| Crystal | Method | Remark | Result |
|---|---|---|---|
| CaNb2O4 (100) [Pbcm] grown on AgLaOS (001) [P4/nmm] | r²SCAN+rVV10 with HSE06 band edges | - | valence band discontinuity ΔE_v (positive if higher in CaNb2O4) 0.124 eV; conduction band discontinuity ΔE_c (positive if higher in CaNb2O4) -0.177 eV |
| Mg2Si (110) [Fm-3m] grown on GaSb (110) [F-43m] | r²SCAN+rVV10 with HSE06 band edges | - | valence band discontinuity ΔE_v (positive if higher in Mg2Si) -0.142 eV; conduction band discontinuity ΔE_c (positive if higher in Mg2Si) -0.218 eV |
| Aea2 Si2CN4(100) on P3121 GaAsO4(01-12) | r²SCAN+rVV10 with HSE06 band edges | - | valence band discontinuity ΔE_v (positive if higher in Si2CN4) 1.81 eV; conduction band discontinuity ΔE_c (positive if higher in Si2CN4) 2.27 eV |
| Ag2ZnSnS4 (103) [I-42m] grown on CuInSe2 (101) [I-42d] | r²SCAN+rVV10 with HSE06 band edges | - | valence band discontinuity ΔE_v (positive if higher in Ag2ZnSnS4) -0.178 eV; conduction band discontinuity ΔE_c (positive if higher in Ag2ZnSnS4) 0.405 eV |
| Tl2BeF4 (001) [Pnma] grown on CsPbBr3 (010) [Pnma] | r²SCAN+rVV10 with HSE06 band edges | - | valence band discontinuity ΔE_v (positive if higher in Tl2BeF4) -2.27 eV; conduction band discontinuity ΔE_c (positive if higher in Tl2BeF4) 1.13 eV |
| P-43m Cu3NbS4(110) on I-42d CuBSe2(101) | r²SCAN+rVV10 with HSE06 band edges | - | valence band discontinuity ΔE_v (positive if higher in Cu3NbS4) -0.91 eV; conduction band discontinuity ΔE_c (positive if higher in Cu3NbS4) -0.68 eV |
| HfO2 (010) [Pbca] grown on CaCN2 (01-12) [R-3m] | r²SCAN+rVV10 with HSE06 band edges | - | valence band discontinuity ΔE_v (positive if higher in HfO2) -1.32 eV; conduction band discontinuity ΔE_c (positive if higher in HfO2) -0.16 eV |
| NaCl (100) [Fm-3m] grown on Al5C3N (0001) [P63/mmc] | r²SCAN+rVV10 with HSE06 band edges | - | valence band discontinuity ΔE_v (positive if higher in NaCl) -3.10 eV; conduction band discontinuity ΔE_c (positive if higher in NaCl) 1.28 eV |
| Fm-3m Rb2Te(111) on Fd-3m MgRh2O4(111) | r²SCAN+rVV10 with HSE06 band edges | - | valence band discontinuity ΔE_v (positive if higher in Rb2Te) -0.19 eV; conduction band discontinuity ΔE_c (positive if higher in Rb2Te) -0.78 eV |
| GaSe (0001) [P63/mmc] grown on ScVO4 (101) [I41/amd] | r²SCAN+rVV10 with HSE06 band edges | - | valence band discontinuity ΔE_v (positive if higher in GaSe) 1.71 eV; conduction band discontinuity ΔE_c (positive if higher in GaSe) -0.634 eV |
| HfO2 (100) [P42/nmc] grown on CuCl (100) [F-43m] | r²SCAN+rVV10 with HSE06 band edges | - | valence band discontinuity ΔE_v (positive if higher in HfO2) -3.45 eV; conduction band discontinuity ΔE_c (positive if higher in HfO2) 0.49 eV |
| BeTe (110) [F-43m] grown on AlGaAs2 (100) [P-4m2] [zincblende (110)], fit 3 | HSE | this method missed its lab check | valence band discontinuity ΔE_v (positive if higher in BeTe) -0.02 eV; conduction band discontinuity ΔE_c (positive if higher in BeTe) 0.59 eV |
| SrHBr (001) [P4/nmm] grown on AlP (110) [F-43m] | r²SCAN+rVV10 with HSE06 band edges | - | valence band discontinuity ΔE_v (positive if higher in SrHBr) -0.73 eV; conduction band discontinuity ΔE_c (positive if higher in SrHBr) 1.78 eV |
| 6H SiC(10-10) on Pbam PbZrO3(011) | r²SCAN+rVV10 with HSE06 band edges | - | valence band discontinuity ΔE_v (positive if higher in SiC) 1.64 eV; conduction band discontinuity ΔE_c (positive if higher in SiC) 1.02 eV |
| Mg2Si (111) [Fm-3m] grown on CaF2 (111) [Fm-3m] | r²SCAN+rVV10 with HSE06 band edges | - | valence band discontinuity ΔE_v (positive if higher in Mg2Si) 7.47 eV; conduction band discontinuity ΔE_c (positive if higher in Mg2Si) -1.49 eV |
| RuAl2 (111) [Fddd] grown on Si (100) [Fd-3m], fit 2 | r²SCAN+rVV10 with HSE06 band edges | - | valence band discontinuity ΔE_v (positive if higher in RuAl2) 0.634 eV; conduction band discontinuity ΔE_c (positive if higher in RuAl2) 0.112 eV |
| F-43m NbRuSb(110) on Pn-3m Cu2O(110) | r²SCAN+rVV10 with HSE06 band edges | - | valence band discontinuity ΔE_v (positive if higher in NbRuSb) 1.10 eV; conduction band discontinuity ΔE_c (positive if higher in NbRuSb) 0.138 eV |
| TiO2 (100) [P42/mnm] grown on GdNbO4 (010) [C2/c] | r²SCAN+rVV10 with HSE06 band edges | 4f levels left out | valence band discontinuity ΔE_v (positive if higher in TiO2) 0.543 eV; conduction band discontinuity ΔE_c (positive if higher in TiO2) -1.27 eV |
| PdSe (001) [P42/mbc] grown on LaCuO2 (01-12) [R-3m] | r²SCAN+rVV10 with HSE06 band edges | - | valence band discontinuity ΔE_v (positive if higher in PdSe) 0.73 eV; conduction band discontinuity ΔE_c (positive if higher in PdSe) -2.18 eV |
| Fm-3m Na2O(110) on Pnma MoO3(100) | r²SCAN+rVV10 with HSE06 band edges | - | valence band discontinuity ΔE_v (positive if higher in Na2O) 2.09 eV; conduction band discontinuity ΔE_c (positive if higher in Na2O) 2.48 eV |
| HfS2 (0001) [P-3m1] grown on AlNbO4 (001) [C2/m] | r²SCAN+rVV10 with HSE06 band edges | - | valence band discontinuity ΔE_v (positive if higher in HfS2) 1.40 eV; conduction band discontinuity ΔE_c (positive if higher in HfS2) -1.86 eV |